{"formula": "CdHg4SeTe4", "sg": "Imm2", "xc": "Stillinger-Weber (force field)", "remark": "without LO-TO splitting", "highest phonon wavenumber at q = 0 (without LO–TO splitting) [cm⁻¹]": 227}
{"formula": "TaTiW2", "sg": "P2/m", "xc": "SevenNet-0 (machine-learned potential)", "remark": "without LO-TO splitting", "highest phonon wavenumber at q = 0 (without LO–TO splitting) [cm⁻¹]": 234}
{"formula": "Y3CuSnS7", "sg": "P63", "xc": "DFT-r2SCAN", "remark": "without LO-TO splitting", "highest phonon wavenumber at q = 0 (without LO–TO splitting) [cm⁻¹]": 388}
{"formula": "CsRb3Cu2O4", "sg": "Amm2", "xc": "DFT-PBEsol", "remark": "without LO-TO splitting", "highest phonon wavenumber at q = 0 (without LO–TO splitting) [cm⁻¹]": 764}
{"formula": "Sc3GaN", "sg": "Pm-3m", "xc": "DFT (LDA)", "remark": "without LO-TO splitting", "highest phonon wavenumber at q = 0 (without LO–TO splitting) [cm⁻¹]": 555}
{"formula": "AgSc2CSn", "sg": "P4/mmm", "xc": "DFT-PBEsol", "remark": "without LO-TO splitting", "highest phonon wavenumber at q = 0 (without LO–TO splitting) [cm⁻¹]": 545}
{"formula": "Ag3Cu", "sg": "I4/mmm", "xc": "EAM (force field)", "remark": "without LO-TO splitting", "highest phonon wavenumber at q = 0 (without LO–TO splitting) [cm⁻¹]": 187}
{"formula": "Ca4La4IrRu", "sg": "I4/mmm", "case": "+1% biaxial strain parallel to (001)", "xc": "DFT-r2SCAN", "remark": "without LO-TO splitting", "highest phonon wavenumber at q = 0 (without LO–TO splitting) [cm⁻¹]": 211}
{"formula": "Pb4SnS4Se", "sg": "R-3m", "xc": "GAM", "remark": "without LO-TO splitting", "highest phonon wavenumber at q = 0 (without LO–TO splitting) [cm⁻¹]": 215}
{"formula": "PdPtTe4", "sg": "Pca21", "xc": "MACE-MPA-0 (machine-learned potential)", "remark": "without LO-TO splitting", "highest phonon wavenumber at q = 0 (without LO–TO splitting) [cm⁻¹]": 136}
{"formula": "CoCuPd8", "sg": "Cmmm", "case": "under 3 GPa pressure", "xc": "DFT-PBEsol", "remark": "without LO-TO splitting", "highest phonon wavenumber at q = 0 (without LO–TO splitting) [cm⁻¹]": 246}
{"formula": "PdTeO3", "sg": "P21/m", "case": "-0.5% biaxial strain parallel to (001)", "xc": "r2SCAN+rVV10", "remark": "without LO-TO splitting", "highest phonon wavenumber at q = 0 (without LO–TO splitting) [cm⁻¹]": 700}
{"formula": "NiAl", "sg": "Pmmn", "xc": "DFT-r2SCAN", "remark": "without LO-TO splitting", "highest phonon wavenumber at q = 0 (without LO–TO splitting) [cm⁻¹]": 369}
{"formula": "BaAlBO4", "sg": "Cm", "xc": "DFT-r2SCAN", "remark": "without LO-TO splitting", "highest phonon wavenumber at q = 0 (without LO–TO splitting) [cm⁻¹]": 993}
{"formula": "Nb2RuNi", "sg": "P4/mmm", "xc": "DFT-r2SCAN", "remark": "without LO-TO splitting", "highest phonon wavenumber at q = 0 (without LO–TO splitting) [cm⁻¹]": 257}
{"formula": "Ge5Si3", "sg": "Cm", "case": "+2% biaxial strain in the (010) plane, other dimensions held", "xc": "GFN1-xTB (tight binding)", "remark": "without LO-TO splitting", "highest phonon wavenumber at q = 0 (without LO–TO splitting) [cm⁻¹]": 307}